crystal; space group; theory; cell volume [Å³]; number of formula units Z
Mg₆Al₃BS₁₂; Pm, No. 6; PET-MAD-S 1.6 (machine-learned potential); 440.2; 1